ZrRuZn2 [Pmmn] was studied in DFT (r2SCAN), where its unit-cell volume equals 124.6 Å³ and its number of formula units Z equals 2. Br5 La2 [P2_1/m] was studied in r²SCAN+rVV10, where its unit-cell volume (Z = 2) equals 448.1 Å³. Ge2 Nb2 W1 [P4/mbm] was studied in PET-OMat-S (machine-learned potential), where its unit-cell volume (Z = 2) equals 165.0 Å³ and its volume per atom equals 16.50 Å³. Within DFT (r2SCAN), Fe9 Hf1 Nb2 [R-3m] is found to have a unit-cell volume (hexagonal axes, 36 atoms) of 486.7 Å³. K4 Si23 [Pm-3n] was studied in DFT (LDA), where its unit-cell volume (Z = 2) equals 1057 Å³. Within r²SCAN+rVV10, In1 Te4 Tl5 [P-1] is found to have a unit-cell volume (20 atoms) of 696.2 Å³ and a volume per atom of 34.81 Å³. Within DFT (PBE), Al3 Co4 Ti1 [Im-3m] is found to have a unit-cell volume of 192.6 Å³ and a number of formula units Z of 2. Mo3 S2 Se6 W1 [Cm] was studied in rVV10, where its unit-cell volume equals 495.9 Å³ and its number of formula units Z equals 2. Hf1 O4 Si1 [P-42_1m] was studied in DFT (r2SCAN), where its unit-cell volume (Z = 2) equals 119.9 Å³. C49 TiSi2 [Cmcm] was studied in HSEsol, where its unit-cell volume equals 164.6 Å³ and its number of atoms in the cell equals 12. Al5 Cu1 [P4/mmm] was studied in DFT (r2SCAN), where its unit-cell volume equals 89.97 Å³ and its number of atoms in the cell equals 6. Within DFT (LDA), Au1 C2 Cs1 [P4/mmm] is found to have a unit-cell volume of 108.8 Å³ and a number of atoms in the cell of 4. ordered W0.875Mo0.125 [C2/m] was studied in EAM (force field), where its unit-cell volume (16 atoms) equals 253.9 Å³ and its volume per atom equals 15.87 Å³. In2Se5 [C2/m] was studied in r²SCAN+rVV10, where its unit-cell volume (Z = 2) equals 381.4 Å³ and its volume per atom equals 27.24 Å³. Within SevenNet-0 (machine-learned potential), ZrNbW2C2 [Pm] is found to have a unit-cell volume of 83.80 Å³ and a number of formula units Z of 1. Am1 In1 Ir1 [P-62m] was studied in DFT (r2SCAN), where its unit-cell volume (9 atoms) equals 197.3 Å³ and its volume per atom equals 21.92 Å³. Within DFT (r2SCAN), As1 Ga3 P2 [Cc] is found to have a unit-cell volume of 504.8 Å³, a number of formula units Z of 4 and a volume per atom of 21.03 Å³. Within MACE-MPA-0 (machine-learned potential), RuSn2 [I4/mcm] is found to have a unit-cell volume of 237.8 Å³, a number of atoms in the cell of 12 and a volume per atom of 19.81 Å³. Am1 Cs1 O8 S2 [P-3] was studied in DFT (r2SCAN), where its unit-cell volume equals 221.3 Å³ and its number of atoms in the cell equals 12. Within r²SCAN+D3(BJ), Cl1 F1 O6 P2 Te1 [P3] is found to have a unit-cell volume (11 atoms) of 175.4 Å³. Within r²SCAN+rVV10, F3 Sb1 [Imm2] is found to have a unit-cell volume of 122.6 Å³ and a number of formula units Z of 2. Within DFT (r2SCAN), Pr3OsO7 [Cmcm] is found to have a unit-cell volume of 631.0 Å³, a number of atoms in the cell of 44 and a volume per atom of 14.34 Å³. Within DFT (PBE), B4 Ge2 Hf3 [P-3m1] is found to have a unit-cell volume (Z = 1) of 117.1 Å³. Rh1 Te5 [Cmmm] was studied in r²SCAN+rVV10, where its unit-cell volume equals 347.8 Å³ and its number of formula units Z equals 2. Within BEEF-vdW, Ag5 Au2 Na1 [Cmmm] is found to have a unit-cell volume of 305.3 Å³ and a number of formula units Z of 2. Bi1 O2 Te1 Y1 [I4mm] was studied in DFT (LDA), where its unit-cell volume equals 186.5 Å³ and its number of atoms in the cell equals 10. Within DFT (PBE), Ta3Ti [Fm-3m] is found to have a unit-cell volume (16 atoms) of 287.8 Å³. Mg1 Si1 Te4 Tl2 [I-42m] was studied in PET-OMat-S (machine-learned potential), where its unit-cell volume equals 527.3 Å³, its number of atoms in the cell equals 16 and its volume per atom equals 32.96 Å³. Within DFT (r2SCAN), Ru1 Te2 Ti6 [P-62m] is found to have a unit-cell volume (9 atoms) of 160.5 Å³. Within MACE-MPA-0 (machine-learned potential), CoNi3GeSi3 [R3] is found to have a unit-cell volume (hexagonal axes) of 275.9 Å³ and a number of formula units Z of 3. Within hybrid DFT (HSE06), Au5 F8 In1 [C2/m] is found to have a unit-cell volume of 563.6 Å³ and a number of atoms in the cell of 28. Within DFT (r2SCAN), Ga1 Pt1 Si2 [I4/mmm] is found to have a unit-cell volume (Z = 2) of 138.6 Å³ and a volume per atom of 17.33 Å³.